When C1 N5 Nb6 (space group P-31m, #162) is calculated with HSE, the volume of the conventional unit cell is 126.2 Å³ and the number of formula units Z is 1. When Al4 Ca1 Cu3 O12 (space group Im-3, #204) is calculated with r²SCAN, the unit cell volume is 359.2 Å³ and the number of atoms in the cell is 40.